Crystal; Symmetry; Functional; Cell volume (4 atoms) [Å³]
SiSe; P63mc; rev-vdW-DF2; 105.9